Simulation summary

Formula, Symmetry, Method, Remark, Result, experiment
AsTe4W2, P-3m1, r2SCAN+rVV10, -, density ρ 8.81 g cm⁻³; cohesive energy 4.34 eV atom⁻¹, -
In2S, Cmcm, DFT (PBEsol), -, density ρ 6.061 g cm⁻³; mean nearest-neighbor separation 2.744 Å; lattice constant a 3.897 Å; unit-cell edge length b 12.57 Å; cell length c 5.852 Å; average bond length from S to its 6 closest atoms 2.811 Å, In2S (phase not stated): density 5.87 g/cm³
BaO4Ra3, Cmmm, DFT (r2SCAN), -, density ρ 7.949 g cm⁻³; mean nearest-neighbor separation 2.826 Å; lattice constant a 8.042 Å; unit-cell edge length b 11.37 Å; cell length c 4.019 Å; mean distance between the barium site and the 6 closest atoms 2.813 Å, -
ZrPdGa, P63/mmc, DFT (r2SCAN), -, density ρ 8.707 g cm⁻³; mean nearest-neighbor separation 2.701 Å; lattice constant a 4.511 Å; cell length c 5.786 Å; mean distance between the palladium site and the 3 closest atoms 2.605 Å, -
BiO6RuZr, P312, DFT (r2SCAN), -, density ρ 6.79 g cm⁻³; energy relative to the most stable decomposition products 66 meV/atom; cohesive energy 5.44 eV atom⁻¹, -
amorphous Fe78B16C6, -, DFT (r2SCAN), a learned potential made the glass, density ρ 7.311 g cm⁻³; average coordination number Z 12.13; average distance between bonded atoms 2.471 Å; formation energy per atom 0.079 eV atom⁻¹, -
MnIr2, Cm, DFT (r2SCAN), -, density ρ 17.36 g cm⁻³; energy relative to the most stable decomposition products 46 meV/atom; cohesive energy 6.10 eV atom⁻¹; density of states at the Fermi level 0.64 per eV per atom, -
AlGa2O4, Imma, DFT (r2SCAN), -, density ρ 5.31 g cm⁻³; energy relative to the most stable decomposition products 244 meV/atom; cohesive energy 5.14 eV atom⁻¹; density of states at the Fermi level 0.16 per eV per atom, -